First-principles data

Compound & Space group & Functional & Result \\
\hline
SrIrSi & P4/nmm & r2SCAN & conventional cell volume 148.0 Å³; number of atoms in the cell 6 \\
PdSe$_3$Si & #12 & r2SCAN & cell volume 626.4 Å³; number of formula units Z 4 \\
Ba4N2BrI & R-3m & r2SCAN & volume of the unit cell (hexagonal axes) 735.4 Å³; number of formula units Z 3 \\
C$_{18}$H$_{14}$O$_2$Se$_2$ & #2 & r²SCAN+rVV10 & unit cell volume 378.5 Å³; number of formula units Z 1; volume per atom 10.51 Å³ \\
MoReSSe$_3$ & #156 & LDA & cell volume (Z = 1) 111.4 Å³ \\
AgC$_2$SnTi$_4$ & #187 & mBEEF & unit cell volume 114.5 Å³; number of atoms in the cell 8; volume per atom 14.31 Å³ \\
InGa2SbAs2 & Cm & PET-OMat-S (machine-learned potential) & unit cell volume (12 atoms) 332.1 Å³ \\
BiOF (bismuth oxyfluoride) & #98 & HSE06 & conventional cell volume (Z = 8) 887.8 Å³ \\
CaCu$_2$Sn & #123 & HSE06 & volume of the unit cell (Z = 1) 79.00 Å³; volume per atom 19.75 Å³ \\
AgLi & #141 & r2SCAN & cell volume V (8 atoms) 131.6 Å³; volume per atom 16.45 Å³ \\
CrB-type niobium monoboride & #63 & B3LYP & conventional cell volume (Z = 4) 92.56 Å³; volume per atom 11.57 Å³ \\
AgCFKO$_3$ & #26 & PBEsol & unit cell volume (14 atoms) 203.7 Å³ \\
GaInPSb & #156 & r2SCAN & unit cell volume 109.6 Å³; number of formula units Z 1 \\
CaGe$_2$ (calcium digermanide) & #139 & r2SCAN & unit cell volume 150.6 Å³; number of atoms in the cell 6; volume per atom 25.10 Å³ \\
HfZr2TiO8 & Cmm2 & PET-OMAD-S (machine-learned potential) & volume of the unit cell 288.0 Å³; number of atoms in the cell 24 \\
CsIn$_2$Rb$_3$Te$_4$Tl$_2$ & #6 & LDA & unit cell volume (12 atoms) 466.0 Å³ \\
Sn3C & P3m1 & PET-OMat-S (machine-learned potential) & cell volume 96.54 Å³; number of formula units Z 1 \\
CsI$_3$K$_2$ & #139 & r2SCAN & unit-cell volume (12 atoms) 601.7 Å³ \\
RuO2 & Pa-3 & r2SCAN & unit cell volume (12 atoms) 113.6 Å³ \\
As$_3$CoCu$_2$Ge & #2 & r²SCAN+rVV10 & conventional cell volume 1098 Å³; number of formula units Z 10; volume per atom 15.68 Å³ \\
Pt$_2$Zr & #71 & HSE06 & unit cell volume 104.0 Å³; number of atoms in the cell 6 \\
TiO2 & I41/amd & PBEsol & volume of the conventional unit cell 290.4 Å³; number of formula units Z 4 \\
D03-ordered triiron aluminide & - & PET-OMat-S (machine-learned potential) & unit cell volume 188.0 Å³; number of formula units Z 4 \\
H$_6$Hf$_2$Te$_3$Zr & #8 & PBEsol & cell volume (24 atoms) 322.8 Å³; volume per atom 13.45 Å³ \\
Cu3Au-type Ag$_3$Au & - & PW91 & unit cell volume (4 atoms) 72.35 Å³ \\
BInN$_4$Sc$_2$ & #6 & SOGGA & volume of the conventional unit cell (Z = 1) 96.84 Å³ \\
MgNdNi$_2$P$_2$ & #164 & HSE12s & cell volume 94.41 Å³; number of formula units Z 1; volume per atom 15.74 Å³ \\
double perovskite Cs2AgInBr6 & Fm-3m & HSEsol & unit cell volume (Z = 4) 1304 Å³; volume per atom 32.60 Å³ \\
Cd$_2$O$_4$S & #13 & r²SCAN+D3(BJ) & unit-cell volume 225.5 Å³; number of atoms in the cell 14 \\
Hf3GeN2 & P63/mmc & r2SCAN & unit cell volume 166.9 Å³; number of atoms in the cell 12; volume per atom 13.91 Å³ \\
Rh$_2$ScSi & #139 & PBEsol & unit-cell volume 112.8 Å³; number of formula units Z 2 \\
half-Heusler lithium zinc arsenide & #216 & SCAN & unit cell volume 204.4 Å³; number of atoms in the cell 12 \\